PBE predicts that tetragonal AuIn (P4/mmm) has a cell volume of 42.91 Å³ and a number of formula units Z of 1.

r2SCAN+rVV10 gives SiIF5 (Cm) a conventional cell volume of 255.8 Å³ and a number of atoms in the cell of 14.

r2SCAN+rVV10 gives tetragonal Pb$_{2}$F$_{3}$ (P4/nmm) a cell volume of 182.7 Å³, a number of atoms in the cell of 10 and a volume per atom of 18.27 Å³.

r²SCAN predicts that scheelite-type PbWO4 (I41/a) has a unit cell volume of 362.4 Å³ and a number of atoms in the cell of 24.

r²SCAN gives cubic DyAl$_{3}$ (Pm$\bar{3}$m) a volume of the unit cell of 75.76 Å³ and a number of formula units Z of 1.

PBE predicts that hexagonal Pr$_{2}$Cr$_{3}$Mn$_{9}$P$_{7}$ (P$\bar{6}$) has a unit cell volume of 284.1 Å³ and a number of formula units Z of 1.

r²SCAN predicts that monoclinic Hg$_{3}$Ga$_{2}$S$_{6}$ (P2$_{1}$) has a unit cell volume of 523.8 Å³ and a number of formula units Z of 2.

r2SCAN+rVV10 predicts that monoclinic ZrSnS$_{4}$ (P2/m) has a conventional cell volume (Z = 1) of 138.9 Å³.

r²SCAN predicts that monoclinic PtCuGa (C2/m) has a volume of the unit cell (12 atoms) of 167.5 Å³ and a volume per atom of 13.96 Å³.

r²SCAN gives tetragonal Zr$_{3}$Ge$_{2}$ (P4/mbm) a unit-cell volume (Z = 2) of 195.1 Å³.

r²SCAN gives ZnWO4 (P2/c) a conventional cell volume (Z = 2) of 131.4 Å³.

PBE predicts that Hf2Ge (I4/mcm) has a cell volume V of 234.3 Å³, a number of formula units Z of 4 and a volume per atom of 19.52 Å³.